| Compound | Symmetry | Functional | Result |
|---|---|---|---|
| Cu2ZnTcO6 | Fmmm | DFT-r2SCAN | unit cell volume (80 atoms) 856.0 Å³ |
| Ag | - | DFT-PBE | unit cell volume 71.48 Å³; number of atoms in the cell 4 |